Within r2SCAN+rVV10, Si–Ca–O–N glass (27.3 at.% Si, 15.4 at.% Ca, 32.1 at.% O and 25.2 at.% N) (remark: a learned potential made the glass) is found to have a ρ of 2.853 g cm⁻³, a Young's modulus E of 109.501 GPa, a mean cation coordination number of 4.696, an avg. bond length of 2.029 Å and a ΔE_f of -2.288 eV atom⁻¹.
Within r2SCAN+U, CoTlPO4 (space group P2_1) is found to have a calculated E_g of 3.65 eV.
Within r2SCAN + spin-orbit coupling, conduction-band electrons in GaIrRuTi (space group F-43m) (remark: The undoped crystal's own electrons and holes change the coefficient by 10 μV/K or more up to 10²⁰ per cm³ at 300 K, up to 10²⁰ at 600 K and up to 10²¹ at 900 K, and the second set's often at heavier doping and lower temperature too. Those values, of which some even have their sign reversed, hang on the gap, and on giving electrons and holes the same relaxation time. HSE06 gives these bands a gap of 0.52 eV) is found to have a thermopower at 900 K for a doping level of 1e+18 cm⁻³ of 40 μV K⁻¹, a thermopower at 900 K for a doping level of 1e+19 cm⁻³ of 35 μV K⁻¹, a thermopower at 900 K for a doping level of 1e+20 cm⁻³ of -22 μV K⁻¹ and a thermopower at 900 K for a doping level of 1e+21 cm⁻³ of -181 μV K⁻¹.
Within r2SCAN + spin-orbit coupling, stannite SnBeCu2S4 (remark: The undoped crystal's own electrons and holes change the coefficient by 10 μV/K or more up to 10¹⁹ per cm³ at 600 K and up to 10²⁰ at 900 K, and the second set's often at heavier doping and lower temperature too. Those values, of which some even have their sign reversed, hang on the gap, and on giving electrons and holes the same relaxation time. r2SCAN usually makes a gap too narrow. HSE06 gives these bands a gap of 1.16 eV) is found to have an intrinsic Seebeck coefficient at 300 K with DOS scattering of -555 μV K⁻¹, an intrinsic Seebeck coefficient at 600 K with DOS scattering of -277 μV K⁻¹ and an intrinsic Seebeck coefficient at 900 K with DOS scattering of -188 μV K⁻¹.
Within r2SCAN+SOC, AgZn3 (space group Cmmm) is found to have a mean atomic volume of 14.9 Å^3/atom.
GaIr3La2Ge4 (space group P-4m2) was studied in r²SCAN, where its real dielectric function ε_1(633 nm) equals -3.2 and its optical dielectric constant (imaginary part, 633 nm) equals 13.
Sn_i migration in orthorhombic YF3 (space group Pnma) (neutral charge state) was studied in HSE, where its migration barrier along [0 1 0] equals 0.82 eV.
Within r2SCAN+rVV10, ScMgBa2Se5 (space group Cmc2_1) is found to have an occupation n_5p per Ba atom of 6.0, a normalized first moment of the occupied Ba 5p projected density of states about E_F of -11.89 eV, an occupation n_3d per Sc atom of 1.6, an occupation n_4p per Se atom of 5.1 and a normalized first moment of the occupied Se 4p projected density of states about E_F of -1.45 eV.